r2SCAN+rVV10 run on PbTe (lead telluride) in R-3m, #166 finished: conventional cell volume (hexagonal axes) = 1034 Å³, number of atoms in the cell = 30
SCAN+rVV10 run on SbSeI (antimony selenoiodide) in P63mc, #186 finished: conventional cell volume (Z = 2) = 198.1 Å³
r2SCAN+D3(BJ)-ATM run on Ti2TaNbCu8 in C2/m finished: conventional cell volume = 313.6 Å³, number of formula units Z = 2
PBE+U run on Li2Fe3AsO8 in R-3m, #166 finished: conventional cell volume (hexagonal axes) = 451.5 Å³, number of formula units Z = 3, volume per atom = 10.75 Å³
r2SCAN run on Rb2LiAlF6 in P-3m1, #164 finished: conventional cell volume (10 atoms) = 145.8 Å³, volume per atom = 14.58 Å³
HSE06 run on ZrGaAl2 in I4/mmm finished: conventional cell volume = 139.8 Å³, number of atoms in the cell = 8
PBEsol run on Cd2AlGaAs2S2 in Pm finished: conventional cell volume (8 atoms) = 188.4 Å³, volume per atom = 23.55 Å³
SevenNet-l3i5 (machine-learned potential) run on PtAuO2 in P2/m, #10 finished: conventional cell volume = 117.0 Å³, number of formula units Z = 2
r2SCAN+rVV10 run on C17H19Co in P21, #4 finished: conventional cell volume (74 atoms) = 643.8 Å³
r2SCAN run on Zr6Rh7Ga16 in Fm-3m, #225 finished: conventional cell volume = 1863 Å³, number of atoms in the cell = 116, volume per atom = 16.06 Å³
HSE06 run on NaReO4 (sodium perrhenate) in I41/a, #88 finished: conventional cell volume = 347.5 Å³, number of atoms in the cell = 24
r2SCAN run on MgRh6As4 in R-3m, #166 finished: conventional cell volume (hexagonal axes) = 561.0 Å³, number of formula units Z = 3